Computed values

Calculations on PbSn2GeSe2Te2 (Pm) (ε_biax = -1.6% in the (001) plane) with DFT-LDA yield a ΔE vs. the undeformed cell of 3.634 meV per atom and a mean in-plane stress (negative in compression) of -1.230 GPa.
Calculations on ScZrRuCo (P4mm) (+2.4% biaxial strain in the (100) plane, other dimensions held) with PET-OMat-S (machine-learned potential) yield a ΔE vs. the undeformed cell of 18.63 meV per atom and a mean in-plane stress (negative in compression) of 7.154 GPa.
Calculations on InLiRbCsH6 (P3m1) (ε_biax = +0.8% in the (0001) plane) with r2SCAN meta-GGA yield a ΔE vs. the undeformed cell of 0.313 meV per atom and a mean in-plane stress (negative in compression) of 0.359 GPa.
With DFT-LDA, we obtain for BaBi2O4 (C2/m) (-1.2% biaxial strain in the (100) plane) a ΔE vs. the undeformed cell of 1.116 meV per atom and a mean in-plane stress (negative in compression) of -0.825 GPa.
With r²SCAN+D3(BJ), we obtain for LuSbI6 (C2) (+2% biaxial (001) strain at constant perpendicular cell length) a ΔE vs. the undeformed cell of 3.408 meV per atom and a mean in-plane stress (negative in compression) of 0.619 GPa.
With PET-OMat-S (machine-learned potential), we obtain for kesterite-type CZTS (ε_biax = +2.4% in the (110) plane) a ΔE vs. the undeformed cell of 8.921 meV per atom and a mean in-plane stress (negative in compression) of 2.868 GPa.
Calculations on Zn2Cd3Se2Te3 (R3m) (under +4.5% shear between [1-100] and [0001]) with Stillinger-Weber (force field) yield a ΔE vs. the undeformed cell of 4.085 meV per atom and a shearing stress (τ) of 0.999 GPa.
Calculations on Cu2MgO3 (Pmmn) (uniaxial strain ∥ [100]: +0.5%) with DFT (PBEsol) yield a ΔE vs. the undeformed cell of 0.163 meV per atom and a uniaxial stress (+ tensile, − compressive) of 1.349 GPa.
Calculations on monoclinic Cu2SiS3 (Cc) (+3.6% uniaxial strain along [001], other dimensions held) with PET-MAD-S 1.6 (machine-learned potential) yield a ΔE vs. the undeformed cell of 9.446 meV per atom and a uniaxial stress (+ tensile, − compressive) of 4.721 GPa.
With MACE-MPA-0+D3(BJ) (machine-learned potential), we obtain for strontium metatantalate (P-31m) (ε_biax = -1.2% in the (10-10) plane) a ΔE vs. the undeformed cell of 2.291 meV per atom and a mean in-plane stress (negative in compression) of -2.139 GPa.
Calculations on Al2GaN3 (I4/mmm) (-2.4% biaxial (001) strain at constant perpendicular cell length) with PET-OMat-S (machine-learned potential) yield a ΔE vs. the undeformed cell of 20.29 meV per atom and a mean in-plane stress (negative in compression) of -16.07 GPa.
With DFT (PBEsol), we obtain for W4Zn3CdO16 (P2) (+2% biaxial (100) strain at constant perpendicular cell length) a ΔE vs. the undeformed cell of 7.590 meV per atom and a mean in-plane stress (negative in compression) of 4.905 GPa.
Calculations on rocksalt indium nitride (uniaxial strain ∥ [111]: -1%) with DFT-LDA yield a ΔE vs. the undeformed cell of 1.147 meV per atom and a uniaxial stress (+ tensile, − compressive) of -3.091 GPa.
With PET-MAD-S 1.6 (machine-learned potential), we obtain for V2Pd3 (I4/mmm) (-1.5% uniaxial strain along [110]) a ΔE vs. the undeformed cell of 1.468 meV per atom and a uniaxial stress (+ tensile, − compressive) of -2.176 GPa.
With PET-OMAD-S (machine-learned potential), we obtain for CoCs2S2F (P-3m1) ([0001] axis strained by +2.25%, remaining dimensions unchanged) a ΔE vs. the undeformed cell of 3.441 meV per atom and a uniaxial stress (+ tensile, − compressive) of 2.310 GPa.
Calculations on beta-gallium(III) selenide (+1.6% biaxial (001) strain at constant perpendicular cell length) with r²SCAN+rVV10 yield a ΔE vs. the undeformed cell of 3.512 meV per atom and a mean in-plane stress (negative in compression) of 1.361 GPa.
Calculations on In7N2P4As (R3m) (-0.75% uniaxial strain along [11-20]) with HISS yield a ΔE vs. the undeformed cell of 0.203 meV per atom and a uniaxial stress (+ tensile, − compressive) of -0.772 GPa.
Calculations on Pt2Ni3Co5 (Amm2) (under +6.75% shear between [010] and [001]) with PET-OMat-S (machine-learned potential) yield a ΔE vs. the undeformed cell of 15.65 meV per atom and a shearing stress (τ) of 6.154 GPa.
With r2SCAN meta-GGA, we obtain for InBN2 (P-4m2) (uniaxial strain ∥ [001]: -1.5%) a ΔE vs. the undeformed cell of 2.421 meV per atom and a uniaxial stress (+ tensile, − compressive) of -4.944 GPa.
With r2SCAN meta-GGA, we obtain for AlGaB2P4 (Amm2) (ε_biax = -1% in the (001) plane) a ΔE vs. the undeformed cell of 2.255 meV per atom and a mean in-plane stress (negative in compression) of -2.336 GPa.
Calculations on aluminum antimonide (ε_biax = +0.8% in the (110) plane) with WC yield a ΔE vs. the undeformed cell of 1.306 meV per atom and a mean in-plane stress (negative in compression) of 0.869 GPa.
Calculations on AuK2Cs3Sb2 (R-3m) (ε_biax = -1.2% in the (0001) plane) with optB88-vdW yield a ΔE vs. the undeformed cell of 1.595 meV per atom and a mean in-plane stress (negative in compression) of -0.525 GPa.
Calculations on VSe (P63/mmc) (+1.2% biaxial strain in the (10-10) plane) with r2SCAN meta-GGA (remark: not the ground state; doubtful) yield a ΔE vs. the undeformed cell of 2.347 meV per atom.
With MACE-MPA-0+D3(BJ) (machine-learned potential), we obtain for Be2SeTe (I-42d) (ε_biax = +1.5% in the (100) plane) a ΔE vs. the undeformed cell of 3.147 meV per atom and a mean in-plane stress (negative in compression) of 1.690 GPa.
With SG4, we obtain for In2GaAsSb2 (P3m1) (+1.5% biaxial strain in the (0001) plane, other dimensions held) a ΔE vs. the undeformed cell of 4.619 meV per atom and a mean in-plane stress (negative in compression) of 1.635 GPa.
With DFT (PBEsol), we obtain for CdAg2GeSe3Te (Cm) (uniaxial strain ∥ [100]: +1%) a ΔE vs. the undeformed cell of 0.331 meV per atom and a uniaxial stress (+ tensile, − compressive) of 0.446 GPa.
With r2SCAN meta-GGA, we obtain for HgZn7Se7Te (P3m1) ([0001] axis strained by +2%, remaining dimensions unchanged) a ΔE vs. the undeformed cell of 3.248 meV per atom and a uniaxial stress (+ tensile, − compressive) of 2.254 GPa.
With vdW-DF-cx, we obtain for YZrIr2Al (I-4m2) (-2.4% uniaxial strain along [001]) (remark: doubtful) a ΔE vs. the undeformed cell of 5.069 meV per atom.
Calculations on BiInCdMg (Pmmm) (uniaxial strain ∥ [001]: -2.4%) with MACE-MPA-0 (machine-learned potential) (remark: doubtful: it relaxed to a cell whose proportions differ from the given one's by over 8%) yield a ΔE vs. the undeformed cell of 0.895 meV per atom and a uniaxial stress (+ tensile, − compressive) of -0.425 GPa.
Calculations on GaAl4N2P3 (R3m) (-0.8% biaxial strain in the (10-10) plane) with DFT (PBEsol) yield a ΔE vs. the undeformed cell of 1.320 meV per atom and a mean in-plane stress (negative in compression) of -1.663 GPa.
Calculations on Al2GaBP4 (P3m1) (ε_biax = +1% in the (0001) plane) with SevenNet-0+D3(BJ) (machine-learned potential) yield a ΔE vs. the undeformed cell of 1.818 meV per atom and a mean in-plane stress (negative in compression) of 1.625 GPa.
With WC, we obtain for t-zirconia (under +1.5% shear between [001] and [110]) a ΔE vs. the undeformed cell of 0.367 meV per atom and a shearing stress (τ) of 0.686 GPa.